formula	symmetry	theory	volume of the unit cell (Z = 4) [Å³]
MnAl$_5$	No. 140	DFT-r2SCAN	391.7